Simulation summary

Ba4Re2O9(BO3) (Cm) by r2SCAN → calculated band gap 0.53 eV
Ag3InAl2Se6 (I-4), at 2 GPa by r2SCAN → calculated band gap 1.32 eV
palladium diselenide (Pa-3) by TPSS → calculated band gap 0.00 eV; vs measured: PdSe2 (distorted pyrite-type orthorhombic, Pbca): band gap = 0.4 eV
CaZn3Ge2(100) (C2/m), 7.2 Å thick film by vdW-DF2 → calculated band gap 0.00 eV